{"compound": "aluminum oxide (Al₂O₃)", "space_group": "Cmc2₁", "method": "r2SCAN meta-GGA", "electrons per atom (filled shells, Al 3p)": 0.7, "band centre from the valence band top (filled shells, Al 3p) [eV]": -3.39, "electrons per atom (filled shells, O 2p)": 5.2, "band centre from the valence band top (filled shells, O 2p) [eV]": -2.62}
{"compound": "intermetallic Hf₂V₃Co", "space_group": "R-3m", "system": "-2% uniaxial strain along [11-20]", "method": "r2SCAN meta-GGA", "remark": "without LO-TO splitting", "highest zone-center phonon frequency [cm⁻¹]": 330}
{"compound": "intermetallic Ca₂Zn₃", "space_group": "Immm", "system": "(100)-oriented surface, 4.4 Å film", "method": "BEEF-vdW", "remark": "doubtful", "density of states within about 0.2 eV of the Fermi level [states/eV per atom]": 1.094}
{"compound": "potassium chromium vanadium chloride (KCrVCl₆)", "space_group": "P-31c", "method": "r²SCAN+U+rVV10", "field gradient Vzz (K) [×10²¹ V/m²]": -1.44, "field gradient's asymmetry (K)": 0.00, "quadrupole coupling size (K) [MHz]": 2.10, "highest NQR line (K) [MHz]": 1.05, "field gradient Vzz (Cr) [×10²¹ V/m²]": 0.32, "field gradient's asymmetry (Cr)": 0.00}